Pb3ZnSTe3 (Amm2) | HSE12 | unit cell volume (Z = 2): 514.4 Å³ | volume per atom: 32.15 Å³
Ag1 P1 S3 (Immm) | PET-OMAD-S (machine-learned potential) | unit cell volume: 455.0 Å³ | number of formula units Z: 4 | volume per atom: 22.75 Å³